crystal, space group, method, unit cell volume [Å³], number of formula units Z
BaCuZnGe2, I-4m2, optB88-vdW, 211.8, 2